First-principles data

We ran PBE on Ga2AlAs3 (gallium aluminum arsenide) (No. 156) and found that its unit cell volume (6 atoms) is 142.2 Å³.

When In3GaAs4 (indium gallium arsenide) (No. 25) is calculated with PBEsol+D3(BJ), the unit cell volume (8 atoms) is 207.9 Å³.

We ran PBEsol on MoNiGe (molybdenum nickel germanide) (No. 187) and found that its unit cell volume (Z = 1) is 39.69 Å³.

When Ba3MgTiWO9 (No. 186) is calculated with r2SCAN, the unit cell volume is 413.4 Å³ and the number of formula units Z is 2.

When Ti4CO (No. 10) is calculated with HSEsol, the unit cell volume is 72.62 Å³ and the number of formula units Z is 1.

When RbCu2PaS4 (rubidium copper protactinium sulfide) (No. 40) is calculated with r2SCAN, the unit cell volume (32 atoms) is 865.6 Å³.

When NiVTe4 (nickel vanadium telluride) (No. 12) is calculated with r2SCAN+rVV10, the unit cell volume (Z = 2) is 300.0 Å³.

We ran HSE06 on CsRb4I4Cl (No. 71) and found that its unit cell volume is 999.3 Å³ and its number of atoms in the cell is 20.

We ran r2SCAN on Sc2Ta2N (scandium tantalum nitride) (No. 129) and found that its unit cell volume (40 atoms) is 666.4 Å³.

We ran r2SCAN on Fe5Ni4 (I4/mmm) and found that its unit cell volume (18 atoms) is 202.5 Å³.

When MoO2 (molybdenum oxide) (No. 87) is calculated with PBE, the unit cell volume (Z = 8) is 349.0 Å³.

When 3R-ScCuO2 is calculated with PBE, the unit cell volume (hexagonal axes) is 156.3 Å³ and the number of formula units Z is 3.